{"compound": "BeO4Zn3", "space_group": "I-42m, No. 121", "method": "PET-OMat-S (machine-learned potential)", "cell volume [Å³]": 172.3, "number of atoms in the cell": 16}
{"compound": "LiO3Ru", "space_group": "R3c, No. 161", "method": "HSE06", "unit-cell volume (hexagonal axes) [Å³]": 286.5, "number of formula units Z": 6}
{"compound": "Pb2SnZrO6", "space_group": "P4/mmm", "method": "PBE", "volume of the unit cell [Å³]": 145.5, "number of formula units Z": 1}
{"compound": "ClPb2Sb", "space_group": "P3m1, No. 156", "method": "PET-MAD-S 1.6 (machine-learned potential)", "unit cell volume (4 atoms) [Å³]": 147.9}
{"compound": "Pb4S2SeTe", "space_group": "R-3m, No. 166", "method": "PBEsol", "volume of the unit cell (hexagonal axes, 24 atoms) [Å³]": 675.4, "volume per atom [Å³]": 28.14}
{"compound": "Cs3Pd2RbSe4", "space_group": "C2, No. 5", "method": "vdW-DF3-opt2", "cell volume V [Å³]": 621.6, "number of atoms in the cell": 20}
{"compound": "IrNi8RhW2", "space_group": "P-4m2, No. 115", "method": "MACE-MPA-0 (machine-learned potential)", "unit cell volume [Å³]": 144.2, "number of atoms in the cell": 12}
{"compound": "Magnéli phase O11V6", "method": "r2SCAN+rVV10", "volume of the unit cell [Å³]": 335.9, "number of atoms in the cell": 34, "volume per atom [Å³]": 9.880}
{"compound": "Co4Ge4NbTa3", "space_group": "P-43m, No. 215", "method": "r2SCAN", "volume of the unit cell (12 atoms) [Å³]": 181.8}
{"compound": "Ni3PdSb3", "space_group": "P6_3mc, No. 186", "method": "r2SCAN", "volume of the unit cell (Z = 2) [Å³]": 241.2}
{"compound": "CoNi5Pt6", "space_group": "Cmmm, No. 65", "method": "r2SCAN", "cell volume V [Å³]": 316.3, "number of formula units Z": 2, "volume per atom [Å³]": 13.18}
{"compound": "Pd4Ta5V", "space_group": "Cmmm, No. 65", "method": "PET-MAD-S 1.6 (machine-learned potential)", "unit cell volume (20 atoms) [Å³]": 325.7, "volume per atom [Å³]": 16.28}
{"compound": "LiScSn", "space_group": "F-43m", "method": "r2SCAN", "cell volume V [Å³]": 250.4, "number of formula units Z": 4}
{"compound": "AgSi3Sr", "space_group": "I4mm, No. 107", "method": "PBEsol", "cell volume V [Å³]": 192.2, "number of formula units Z": 2}
{"compound": "C4N3Zr8", "space_group": "R-3m, No. 166", "method": "r2SCAN", "cell volume (hexagonal axes) [Å³]": 607.0, "number of formula units Z": 3}
{"compound": "V2NbGa2", "space_group": "P4/mbm", "method": "HSE06", "unit cell volume [Å³]": 147.7, "number of atoms in the cell": 10}
{"compound": "FeRuSiV", "space_group": "F-43m, No. 216", "method": "r2SCAN+rVV10", "unit-cell volume [Å³]": 193.4, "number of atoms in the cell": 16, "volume per atom [Å³]": 12.09}
{"compound": "LiZnP", "space_group": "P63mc", "method": "r2SCAN+rVV10", "conventional cell volume (Z = 2) [Å³]": 88.92}
{"compound": "BaPdSb2", "space_group": "Cmcm", "method": "MACE-MPA-0 (machine-learned potential)", "cell volume V (16 atoms) [Å³]": 464.7}
{"compound": "FeIrNiTa", "space_group": "Pmmm, No. 47", "method": "r2SCAN", "volume of the unit cell [Å³]": 53.32, "number of atoms in the cell": 4}
{"compound": "FeNi9Pd2", "space_group": "P4/mmm, No. 123", "method": "EAM (force field)", "volume of the conventional unit cell [Å³]": 140.4, "number of atoms in the cell": 12}
{"compound": "PbAu2ZnGa", "space_group": "P3m1", "method": "vdW-DF2", "remark": "doubtful: it relaxed to a cell whose proportions differ from the given one's by over 8%", "unit cell volume [Å³]": 132.3, "number of formula units Z": 1}
{"compound": "AsSn2Te", "space_group": "R3m, No. 160", "method": "r2SCAN+rVV10", "cell volume (hexagonal axes) [Å³]": 681.4, "number of atoms in the cell": 24, "volume per atom [Å³]": 28.39}
{"compound": "BiTiW", "space_group": "P4/nmm, No. 129", "method": "r2SCAN", "cell volume [Å³]": 127.2, "number of formula units Z": 2}